r2SCAN meta-GGA gives Au$_5$Sn with 2/20 substitution of Au atoms by Fe and 2/4 substitution of Sn atoms by Zn a relative formation volume of -1.43 %, a Δ$_f$H of -0.0178 eV/atom and a reaction energy for formation from competing phases of 0.064 eV/atom.
r2SCAN meta-GGA gives Ti4CuSnC2 (P-6m2, hexagonal) a formation energy relative to the convex hull of 90 meV atom⁻¹, a cohesion energy of 5.76 eV/atom, an electronic DOS g(E$_F$) of 0.57 per eV per atom, a Sommerfeld constant without mass enhancement of 10.80 mJ/(mol K²), a theoretical density of 5.94 g/cm³ and a formation enthalpy with spin-orbit coupling of -0.622 eV/atom.
r2SCAN meta-GGA gives Sc$_2$FeCo$_3$ (R-3m) a formation energy relative to the convex hull of 0.0 meV atom⁻¹, a cohesion energy of 4.76 eV/atom, an electronic DOS g(E$_F$) of 0.64 per eV per atom, a Sommerfeld constant without mass enhancement of 9.12 mJ/(mol K²) and a theoretical density of 6.42 g/cm³.
r2SCAN+rVV10 gives Ca$_6$YSe$_8$ (Fm-3m) a formation energy relative to the convex hull of 85 meV atom⁻¹, a cohesion energy of 4.77 eV/atom, an electronic DOS g(E$_F$) of 0.48 per eV per atom, a Sommerfeld constant without mass enhancement of 16.9 mJ/(mol K²) and a theoretical density of 3.92 g/cm³.
r2SCAN meta-GGA gives NaYGeO$_4$ (Pnma) a C$_V$ at 50 K of 20.3 J/(mol K), a C$_V$ at 100 K of 59.5 J/(mol K), a C$_V$ at 200 K of 109.9 J/(mol K), a C$_V$ at 298 K of 135.1 J/(mol K), a C$_V$ at 600 K of 161.7 J/(mol K) and a C$_V$ at 1000 K of 169.4 J/(mol K).
r2SCAN+rVV10 gives YTe$_3$ (Cmcm) a vibrational entropy at 50 K of 27.6 J/(mol K), a vibrational entropy at 100 K of 74.8 J/(mol K), a vibrational entropy at 200 K of 136.8 J/(mol K), a vibrational entropy at 298 K of 175.6 J/(mol K), a vibrational entropy at 600 K of 244.4 J/(mol K) and a vibrational entropy at 1000 K of 295.2 J/(mol K).
PBEsol+DMFT predicts that Pt2Co4Pd (R3m) has a Sommerfeld parameter γ of 137.06 mJ/(mol K²).
r2SCAN meta-GGA gives Li$_2$Ca$_3$Al (P-3m1) a formation energy relative to the convex hull of 16 meV atom⁻¹, a cohesion energy of 2.27 eV/atom, an electronic DOS g(E$_F$) of 0.60 per eV per atom, a Sommerfeld constant without mass enhancement of 8.52 mJ/(mol K²) and a theoretical density of 1.54 g/cm³.
r2SCAN meta-GGA predicts that GdMnFeGe$_2$ (I-4m2) has a formation energy relative to the convex hull of 9 meV atom⁻¹, a cohesion energy of 4.44 eV/atom, an electronic DOS g(E$_F$) of 0.20 per eV per atom, a Sommerfeld constant without mass enhancement of 2.35 mJ/(mol K²) and a theoretical density of 7.86 g/cm³.
r2SCAN, harmonic, at constant volume predicts that NiCu$_3$ (Pm-3m) has a C$_V$(298 K) from r2SCAN harmonic phonons of 92.8 J/(mol K).
PBEsol+DMFT gives a (10-11) film of VSn (about 8 Å thick, with Ge for the outermost Sn) a Sommerfeld parameter γ of 4.902 mJ/(mol K²).
r2SCAN meta-GGA predicts that ScUSe3 (Cmcm) has a formation energy relative to the convex hull of 0.0 meV atom⁻¹, a cohesion energy of 5.26 eV/atom, an electronic DOS g(E$_F$) of 0.10 per eV per atom, a Sommerfeld constant without mass enhancement of 1.20 mJ/(mol K²), a theoretical density of 7.10 g/cm³ and a formation enthalpy with spin-orbit coupling of -1.826 eV/atom.
r2SCAN, harmonic, at constant volume predicts that Ca$_3$MoO$_6$ (P2$_1$/c) has a C$_V$(298 K) from r2SCAN harmonic phonons of 197 J/(mol K).
PBEsol+DMFT predicts that VMo$_2$O$_8$ (C2/m) (using the TaMo$_2$O$_8$ cell parameters) has a Sommerfeld parameter γ of 58.40 mJ/(mol K²).
r2SCAN, harmonic, at constant volume predicts that TaSiAs (P4/nmm) has a C$_V$(298 K) from r2SCAN harmonic phonons of 66.6 J/(mol K).
r2SCAN meta-GGA predicts that MgHf$_2$ZrRh$_4$ (R-3m) has a formation energy relative to the convex hull of 50 meV atom⁻¹, a cohesion energy of 6.10 eV/atom, an electronic DOS g(E$_F$) of 0.76 per eV per atom, a Sommerfeld constant without mass enhancement of 14.32 mJ/(mol K²), a theoretical density of 10.9 g/cm³ and a formation enthalpy with spin-orbit coupling of -0.870 eV/atom.